Calculated properties

r²SCAN run on Ag₂ZrSc₃ (space group P4/mmm) finished: field gradient Vzz (Zr) = 3.12 ×10²¹ V/m², field gradient's asymmetry (Zr) = 0.00, quadrupole coupling size (Zr) = 13.3 MHz, highest NQR line (Zr) = 3.98 MHz, field gradient Vzz (Ag) = -2.01 ×10²¹ V/m², field gradient's asymmetry (Ag) = 0.00
r²SCAN run on Co₃MoTi₄ (space group P4/mmm) finished: field gradient Vzz (Mo) = 4.72 ×10²¹ V/m², field gradient's asymmetry (Mo) = 0.00, quadrupole coupling size (Mo) = 2.51 MHz, highest NQR line (Mo) = 0.753 MHz